WSO₂ (P4/mmm) was studied in PET-OMAD-S (machine-learned potential), where its cell volume V (Z = 1) equals 67.56 Å³ and its volume per atom equals 16.89 Å³. rock-salt CaTe (Fm-3m) was studied in MS2, where its cell volume V equals 259.0 Å³ and its number of atoms in the cell equals 8. Within r2SCAN+rVV10, WLuN₃ (Pna2₁) is found to have a cell volume V of 231.2 Å³ and a number of atoms in the cell of 20. Ta₃ZnB₈ (P6/mmm) was studied in r²SCAN, where its conventional cell volume equals 111.0 Å³, its number of atoms in the cell equals 12 and its volume per atom equals 9.250 Å³. PtNb (Pm3̄m) was studied in MACE-MPA-0 (machine-learned potential), where its cell volume V (Z = 1) equals 34.85 Å³. AuCu3-type Pd₃Mg was studied in GGA-PBEsol, where its volume of the unit cell (4 atoms) equals 59.68 Å³ and its volume per atom equals 14.92 Å³. Ta5Hg (P4/mmm) was studied in TPSS, where its unit cell volume equals 111.1 Å³ and its number of formula units Z equals 1. Within MACE-MPA-0 (machine-learned potential), Ti₆C (P3̄1m) is found to have a volume of the conventional unit cell of 108.5 Å³ and a number of atoms in the cell of 7. MgZn4Se5 (Cm) was studied in GGA-PBEsol, where its volume of the conventional unit cell equals 460.1 Å³, its number of formula units Z equals 2 and its volume per atom equals 23.01 Å³. Sn₄O₅F₆ (Cmmm) was studied in HSE, where its cell volume V (30 atoms) equals 453.9 Å³ and its volume per atom equals 15.13 Å³. Within vdW-DF, AgBaO₂ (Cmmm) is found to have a cell volume of 144.6 Å³ and a number of formula units Z of 2. Os₂Y₂Sr₃BaO₁₂ (Pn3̄) was studied in r²SCAN, where its cell volume V equals 562.0 Å³, its number of atoms in the cell equals 40 and its volume per atom equals 14.05 Å³. InZnBa₃Ge₂ (C2/c) was studied in GGA-PBEsol, where its cell volume equals 880.7 Å³ and its number of atoms in the cell equals 28. CsCaI2Br (Pmmm) was studied in LDA, where its volume of the conventional unit cell equals 186.4 Å³ and its number of atoms in the cell equals 5. Within MACE-MPA-0 (machine-learned potential), SnSi3 (Fmm2) is found to have a conventional cell volume of 403.3 Å³, a number of formula units Z of 4 and a volume per atom of 25.21 Å³. Within MACE-MPA-0 (machine-learned potential), Zn4GeS6 (Cc) is found to have a unit cell volume of 922.5 Å³ and a number of formula units Z of 4. Within GGA-PBEsol, MoW₄TaAs₆ (P3m1) is found to have a unit-cell volume of 204.6 Å³, a number of formula units Z of 1 and a volume per atom of 17.05 Å³. Mo₂MgS₄ (Fd3̄m) was studied in r²SCAN, where its cell volume (56 atoms) equals 1063 Å³ and its volume per atom equals 18.99 Å³. Within WC, In2SbP (P-4m2) is found to have a volume of the unit cell of 119.0 Å³ and a number of atoms in the cell of 4. NiZr₅Ge₃ (P6₃/mcm) was studied in r²SCAN, where its unit-cell volume (Z = 2) equals 334.3 Å³. Within r²SCAN, Ga₃Sr₃N₅ (P1̄) is found to have a conventional cell volume (22 atoms) of 338.4 Å³. Within r²SCAN, CdSrRb₂F₆ (Fm3̄m) is found to have a volume of the conventional unit cell (Z = 4) of 761.2 Å³. Within GGA-PBEsol, Ir2PtPd (P4/mmm) is found to have a unit cell volume of 57.56 Å³ and a number of atoms in the cell of 4. Within GGA-PBEsol, NdLa₃Te₄Cl₄ (Pmm2) is found to have a volume of the unit cell (Z = 1) of 324.9 Å³. Within r2SCAN+rVV10, BaCs₂O₂ (P3̄m1) is found to have a volume of the conventional unit cell of 135.3 Å³ and a number of atoms in the cell of 5. BiInHfSe (Cmm2) was studied in r2SCAN+rVV10, where its unit cell volume equals 4002 Å³ and its number of atoms in the cell equals 160. RhGe (Pnma) was studied in r²SCAN, where its unit-cell volume (8 atoms) equals 121.0 Å³. MoWO₆ (P2₁) was studied in GGA-PBE, where its unit cell volume equals 230.3 Å³ and its number of formula units Z equals 2. chalcopyrite SnCdSb₂ was studied in LDA, where its unit cell volume (Z = 4) equals 531.1 Å³. MgLi₂H₄ (I4/mmm) was studied in r²SCAN, where its unit cell volume equals 143.4 Å³ and its number of formula units Z equals 2. Ti4Si3Ge (Fmmm) was studied in GGA-PBEsol, where its unit cell volume equals 463.3 Å³ and its number of formula units Z equals 4. Pd₇Ge (Fm3̄m) was studied in AM05, where its volume of the unit cell equals 461.8 Å³, its number of atoms in the cell equals 32 and its volume per atom equals 14.43 Å³.